Simulation summary

Within r2SCAN, Na2CeCu2Se4 (C2/m) is found to have a conduction-band effective mass along b of 9.6 m_e.

Ca<sub>3</sub>Mn<sub>3</sub>N<sub>5</sub> (P-1) was studied in r2SCAN, where its electron effective mass m<sub>e</sub>* at 12° from a equals 2.7 m_e, its effective mass of electrons at an angle of 12° to [1−11] equals 3.1 m_e and its effective mass of electrons at an angle of 13° to [111] equals 5.7 m_e.

Rb2WCl2F4 (C2/m) was studied in r2SCAN+U, where its conduction-band effective mass along b equals 6.1 m_e.

C<sub>21</sub>H<sub>30</sub>AgF<sub>6</sub>Sb (R3) was studied in r2SCAN+rVV10, where its electron effective mass in the ab plane equals 3.4 m_e and its c-axis electron effective mass equals 3.8 m_e.

Tl<sub>2</sub>Hg<sub>3</sub>Se<sub>4</sub> (C2/c) was studied in r2SCAN+rVV10, where its electron effective mass at 17° from the normal to the bc plane equals 0.19 m_e and its electron mass transverse to that direction equals 0.25 m_e.

Within r2SCAN+rVV10, Ta<sub>3</sub>TeBr<sub>7</sub> (Cm) is found to have a m<sub>e</sub>* at 8° from the ab-plane normal of 2.2 m_e, a conduction-band effective mass along b of 2.9 m_e and an electron effective mass m<sub>e</sub>* at 8° from a of 4.3 m_e.

Tl2V8O21 (C2/m) was studied in r2SCAN, where its conduction-band effective mass along b equals 0.63 m_e and its effective electron mass in the a direction equals 8.1 m_e.

Cs<sub>4</sub>InCl<sub>5</sub> (I4) was studied in r2SCAN+rVV10, where its electron effective mass in the ab plane equals 3.1 m_e and its c-axis electron effective mass equals 0.38 m_e.

K<sub>2</sub>SiO<sub>3</sub> (Cmce) was studied in r2SCAN, where its conduction-band effective mass along b equals 0.45 m_e, its c-axis electron effective mass equals 0.48 m_e and its effective electron mass in the a direction equals 0.49 m_e.

Within r2SCAN+rVV10, K3Pb2US6 (C2/m) is found to have a m<sub>e</sub>* at 19° from the ab-plane normal of 3.1 m_e, an electron effective mass m<sub>e</sub>* at 19° from a of 7.8 m_e and a conduction-band effective mass along b of 9.6 m_e.

Within r2SCAN+rVV10, Rb<sub>2</sub>PuO<sub>2</sub>Cl<sub>4</sub> (C2/m) is found to have a conduction-band effective mass along b of 6.3 m_e.

Within r2SCAN, AgZn<sub>2</sub>BO<sub>4</sub> (I-42m) is found to have an electron effective mass in the ab plane of 0.31 m_e and a c-axis electron effective mass of 0.32 m_e.

Ba(SCN)Cl (P2<sub>1</sub>/m) was studied in r2SCAN, where its electron effective mass m<sub>e</sub>* at 10° from a equals 0.99 m_e, its conduction-band effective mass along b equals 1.4 m_e and its m<sub>e</sub>* at 10° from the ab-plane normal equals 2.9 m_e.

Within r2SCAN, SrZn(AsO4)(OH) (P212121) is found to have an effective electron mass in the a direction of 0.39 m_e, a conduction-band effective mass along b of 0.42 m_e and a c-axis electron effective mass of 0.43 m_e.

Within r2SCAN+rVV10, Cs<sub>2</sub>CuI<sub>2</sub>Cl<sub>4</sub> (I4/mmm) is found to have an electron effective mass in the ab plane of 1.9 m_e and a c-axis electron effective mass of 0.53 m_e.

RaTi(AsO<sub>4</sub>)<sub>2</sub> (C2/m) was studied in r2SCAN, where its conduction-band effective mass along b equals 0.90 m_e and its effective electron mass in the a direction equals 1.7 m_e.

RbKSiSeS2 (C2/m) was studied in r2SCAN+rVV10, where its effective mass of electrons at an angle of 21° to [101] equals 0.64 m_e, its conduction-band effective mass along b equals 0.70 m_e and its effective electron mass m*<sub>e</sub> (∥ [10−1]) equals 2.6 m_e.

Within r2SCAN+rVV10, CsRbAg<sub>2</sub>HfSe<sub>4</sub> (P2) is found to have an electron m* at 2° relative to the c axis of 0.33 m_e, an electron effective mass at 2° from the normal to the bc plane of 0.36 m_e and a conduction-band effective mass along b of 0.44 m_e.

Pb<sub>4</sub>As<sub>2</sub>S<sub>6</sub>ICl (Pmn2<sub>1</sub>) was studied in r2SCAN+rVV10, where its effective electron mass in the a direction equals 0.51 m_e, its c-axis electron effective mass equals 1.5 m_e and its conduction-band effective mass along b equals 2.2 m_e.

Ni2CoTi3(PO4)6 (P1) was studied in r2SCAN+U, where its effective mass of electrons at an angle of 2° to [111] equals 14 m_e, its effective mass of electrons at an angle of 18° to [1−10] equals 41 m_e and its effective mass of electrons at an angle of 12° to [10−1] equals 45 m_e.

monohydrocalcite (CaCO<sub>3</sub>·H<sub>2</sub>O) was studied in r2SCAN+rVV10, where its electron effective mass in the ab plane equals 0.86 m_e and its c-axis electron effective mass equals 1.1 m_e.

Within r2SCAN+rVV10, BaHTe (R3m) is found to have an electron effective mass in the ab plane of 0.55 m_e and a c-axis electron effective mass of 0.60 m_e.

Within r2SCAN+rVV10, C<sub>20</sub>H<sub>12</sub>FeN<sub>8</sub>Pd (P-1) is found to have a conduction-band effective mass at 6° to the b direction of 14 m_e and an electron m* at 19° relative to the c axis of 46 m_e.

Within r2SCAN+rVV10, SrAg<sub>2</sub>SnSe<sub>2</sub>S<sub>2</sub> (C2) is found to have a c-axis electron effective mass of 0.19 m_e, an effective electron mass along a* of 0.30 m_e and a conduction-band effective mass along b of 0.44 m_e.

Within r2SCAN, Th(AsO<sub>4</sub>)Br (C2/m) is found to have a conduction-band effective mass along b of 1.8 m_e, an electron m* at 4° relative to the c axis of 1.8 m_e and an electron effective mass at 4° from the normal to the bc plane of 9.6 m_e.

Co<sub>2</sub>Sn<sub>3</sub>Te<sub>3</sub> (R-3) was studied in r2SCAN, where its electron effective mass in the ab plane equals 1.5 m_e and its c-axis electron effective mass equals 1.2 m_e.

Within r2SCAN+rVV10, Sr<sub>2</sub>B<sub>2</sub>S<sub>5</sub> (P1) is found to have an effective mass of electrons at an angle of 7° to [1−10] of 1.3 m_e, an electron effective mass at 22° from the normal to the bc plane of 3.5 m_e and an electron m* at 3° relative to the c axis of 7.5 m_e.

Within r2SCAN, BaSiTeO<sub>6</sub> (P-31c) is found to have an electron effective mass in the ab plane of 0.49 m_e and a c-axis electron effective mass of 1.1 m_e.

Within r2SCAN, CdScPuO<sub>6</sub> (P-31c) is found to have an electron effective mass in the ab plane of 2.3 m_e and a c-axis electron effective mass of 4.1 m_e.

FeAm<sub>3</sub>O<sub>6</sub> (Cmc2<sub>1</sub>) was studied in r2SCAN+U, where its c-axis electron effective mass equals 5.0 m_e and its effective electron mass in the a direction equals 17 m_e.

RbKGa<sub>3</sub> (I4/mmm) was studied in r2SCAN, where its electron effective mass in the ab plane equals 0.32 m_e and its c-axis electron effective mass equals 0.28 m_e.

Within r2SCAN+rVV10, Li<sub>2</sub>C<sub>5</sub>O<sub>5</sub>·2H<sub>2</sub>O (C2/c) is found to have an electron m* at 2° relative to the c axis of 4.6 m_e and a conduction-band effective mass along b of 9.4 m_e.